First-principles data

At the r²SCAN level, trigonal RbSb(AsO<sub>4</sub>)<sub>2</sub> (P-3) shows a unit-cell volume of 193.0 Å³ and a number of formula units Z of 1.
According to r²SCAN, rhombohedral ZrMn<sub>3</sub>CoCu intermetallic (R3m) (remark: doubtful: it relaxed to a cell whose proportions differ from the given one's by over 8%) has a unit-cell volume (hexagonal axes, 18 atoms) of 262.9 Å³ and a volume per atom of 14.61 Å³.
At the PBE level, cubic barium zirconium titanium oxide Ba<sub>2</sub>ZrTiO<sub>6</sub> (Fm-3m) shows a unit-cell volume (40 atoms) of 559.8 Å³ and a volume per atom of 13.99 Å³.
At the r²SCAN+rVV10 level, tetragonal Li<sub>2</sub>HgSiSe<sub>4</sub> (I-42m) shows a unit-cell volume of 377.3 Å³ and a number of formula units Z of 2.